## In₃Sb₂As in I4/mmm
r²SCAN results
unit-cell volume: 318.8 Å³
number of formula units Z: 2

## Au₂Cu₂InBi in I4mm
r²SCAN results
unit-cell volume: 227.9 Å³
number of formula units Z: 2

## monoclinic BaBiO3 in C2/m
GGA-PBEsol results
unit-cell volume (Z = 4): 330.1 Å³

## Ru₄NiPdAl₄ in Amm2
AM05 results
unit-cell volume (Z = 2): 262.4 Å³
volume per atom: 13.12 Å³

## ZrNbMoCu in F-43m
SCAN results
unit-cell volume (Z = 4): 268.8 Å³

## ordered Al₀.₇₅Ga₀.₂₅Te in Pm3̄m
DFT-LDA results
unit-cell volume (8 atoms): 191.6 Å³

## Mg₃Sc₂Si₃O₁₂ in I4̄2d
r²SCAN results
unit-cell volume: 854.4 Å³
number of formula units Z: 4

## Y2B3C2 in Cmmm
GGA-PBE results
unit-cell volume: 169.5 Å³
number of formula units Z: 2
volume per atom: 12.11 Å³

## BeCdGe₂P₄ in I4̄
HSE results
unit-cell volume (Z = 2): 317.8 Å³
volume per atom: 19.86 Å³

## Ba₃Rh₂In in P2₁/c
r²SCAN results
unit-cell volume: 797.0 Å³
number of atoms in the cell: 24
volume per atom: 33.21 Å³

## Y₂ScInN₄ in I4̄m2
LAK results
unit-cell volume: 220.4 Å³
number of formula units Z: 2

## Ga₃Al₃As₅P in P3m1
GGA-PBEsol results
unit-cell volume: 272.3 Å³
number of formula units Z: 1
volume per atom: 22.70 Å³

## Ba₇YbW₁₆O₄₈ in Cm
r2SCAN+U results
unit-cell volume (Z = 2): 2134 Å³
volume per atom: 14.82 Å³

## Zr₆AlSiC₄ in P6̄m2
PET-MAD-S 1.6 (machine-learned potential) results
unit-cell volume (Z = 1): 187.8 Å³

## Na₂ScCoF₇ in C2/m
PBE+U results
unit-cell volume (44 atoms): 613.8 Å³
volume per atom: 13.95 Å³

## Au2Rh2Ge2Se7S in Cm
r²SCAN results
unit-cell volume: 594.9 Å³
number of formula units Z: 2

## AuCuSn₂ in Pmma
PET-OMat-S (machine-learned potential) results
unit-cell volume: 174.4 Å³
number of formula units Z: 2
volume per atom: 21.79 Å³

## Mg3ScS4 in Cmmm
r²SCAN results
unit-cell volume (Z = 4): 569.9 Å³

## ScCuSi in P6₃/mmc
GGA-PBEsol results
unit-cell volume (6 atoms): 92.82 Å³

## La₄YMg₅ in P4/mmm
r²SCAN results
unit-cell volume: 307.1 Å³
number of atoms in the cell: 10
volume per atom: 30.71 Å³

## rock-salt LaTe in Fm-3m
MACE-MPA-0 (machine-learned potential) results
unit-cell volume: 272.8 Å³
number of formula units Z: 4

## CdZn₂SeTe₂ in P3m1
Stillinger-Weber (force field) results
unit-cell volume: 168.1 Å³
number of formula units Z: 1

## MoCu₃Al₂ in P4/mmm
BEEF-vdW results
unit-cell volume (6 atoms): 81.17 Å³

## In₅GaN₆ in P31m
GGA-PBEsol results
unit-cell volume (Z = 1): 176.5 Å³